Calculated properties

| crystal | space group | case | theory | result |
|---|---|---|---|---|
| monoclinic Eu$_2$GeSe$_4$ | P2$_1$ | - | PBEsol+U | peak electromechanical coupling k² of the shear thickness mode 2.3 %; max. e31,f (clamped film) 0.22 C m⁻²; largest energy harvesting figure of merit e$_{31}$,f²/ε 0.36 GPa |
| perovskite gadolinium scandate | - | -3% uniaxial strain along [001] | HSE06 | lowest optical phonon frequency at Γ (imaginary shown as negative) 87.97 1/cm |